SrYAgS3 (Pnma) was studied in DFT (r2SCAN), where its nearest-neighbour Ag–S distance equals 2.52 angstrom, its nearest-neighbour Y–S distance equals 2.72 angstrom and its nearest-neighbour Sr–S distance equals 3.00 angstrom.

FeCo₅ (P-62m, No. 189) was studied in PET-OMat-S (machine-learned potential), where its mean atomic volume equals 11 Å³/atom.

Within r2SCAN with spin–orbit coupling, Hf2Co2In (Immm) is found to have a magneto-crystalline anisotropy energy density K_MCA of 0.98 MJ/m³, a magnetocrystalline anisotropy energy of 0.26 meV per magnetic atom, a μ₀H_a of 12 T, a magnetic hardness parameter of 5.32, a theoretical (BH)_max of 9 kJ/m³ and a net spin magnetization of 0.21 T.

Sc₄ZrPt₅ (P4/mmm, No. 123) was studied in DFT (r2SCAN), where its N_3d(EF) of Sc in states/(eV·Sc atom) equals 0.56, its N_4d(EF) of Zr in states/(eV·Zr atom) equals 1.48 and its N_5d(EF) of Pt in states/(eV·Pt atom) equals 0.29.